Calculated properties

With r²SCAN+SOC, we obtain for TiNb2MoN4 (space group Pmm2) a cell volume (Z = 1) of 81.36 Å³.
Calculations on MoWCr2N2 (space group P4mm) with PET-OMat-S (machine-learned potential) yield a cell volume of 64.09 Å³ and a number of atoms in the cell of 6.
With DFT-r2SCAN, we obtain for TlInB2O6 (space group R-3) a volume of the unit cell (hexagonal axes, Z = 3) of 331.1 Å³.
Calculations on Ca6SnPbNF (space group F-43m) with DFT-HSE06 yield a cell volume V of 952.4 Å³ and a number of formula units Z of 4.
With optB88-vdW, we obtain for Al3BNP3 (space group Cm) a unit cell volume of 254.2 Å³ and a number of atoms in the cell of 16.
With DFT-r2SCAN, we obtain for BaTa8O14 (space group Pbam) a unit cell volume of 572.7 Å³ and a number of formula units Z of 2.
Calculations on Ba2Ga2Se5 (space group Pbca) with r²SCAN+rVV10 yield a cell volume (Z = 8) of 2066 Å³.
With r²SCAN+U, we obtain for LaMnAl11O19 (space group P63mc) a cell volume of 603.5 Å³ and a number of atoms in the cell of 64.
Calculations on C12H13CuN3O8 (space group P-1) with r²SCAN+rVV10 yield a unit cell volume (Z = 2) of 683.0 Å³.
With DFT-r2SCAN, we obtain for BeMg3S4 (space group Cm) a volume of the unit cell of 327.0 Å³ and a number of atoms in the cell of 16.
Calculations on XeF2 (space group Fm-3m) with r²SCAN+D3(BJ) (remark: doubtful) yield a unit cell volume (12 atoms) of 239.0 Å³.
With r²SCAN+rVV10, we obtain for NiGa2S4 (space group C2/m) a conventional cell volume of 272.0 Å³ and a number of atoms in the cell of 14.
With DFT-r2SCAN, we obtain for Ag2Cd2GaAsSe6 (space group Cm) a volume of the unit cell of 632.4 Å³ and a number of formula units Z of 2.
With HISS+SOC, we obtain for Ga4NP2Bi (space group Pmm2) a cell volume V (Z = 1) of 158.6 Å³ and a volume per atom of 19.82 Å³.
Calculations on Be2HF3 (space group C2) with SevenNet-l3i5 (machine-learned potential) yield a unit cell volume of 151.5 Å³ and a number of formula units Z of 2.
With DFT-PBEsol, we obtain for In2Ga2P3As (space group Cm) a volume of the unit cell (16 atoms) of 372.1 Å³.
With DFT-r2SCAN, we obtain for Ba3Lu2O5Te (space group P4/mmm) a cell volume V (11 atoms) of 224.2 Å³.
Calculations on MgIrCuAl (space group F-43m) with DFT-HSE06 yield a unit cell volume of 224.1 Å³, a number of formula units Z of 4 and a volume per atom of 14.01 Å³.
Calculations on rock salt PbSe (space group Fm-3m) with DFT (LDA) yield a volume of the unit cell of 221.4 Å³ and a number of formula units Z of 4.
With r²SCAN+D3(BJ)-ATM, we obtain for BaGeTeO6 (space group P-6c2) a cell volume (Z = 2) of 261.8 Å³.
Calculations on K4MgI6 (space group Im-3m) with r²SCAN+rVV10 yield a unit-cell volume of 968.9 Å³, a number of atoms in the cell of 22 and a volume per atom of 44.04 Å³.
With optB88-vdW, we obtain for Cd2SeTe (space group R3m) a unit cell volume (hexagonal axes) of 398.5 Å³ and a number of formula units Z of 3.
Calculations on Sc2In3Ga3N8 (space group P3m1) with PET-MAD-S 1.6 (machine-learned potential) yield a cell volume of 219.2 Å³ and a number of formula units Z of 1.
Calculations on CdO (space group Fm-3m) with DFT-r2SCAN yield a volume of the conventional unit cell (Z = 4) of 104.2 Å³.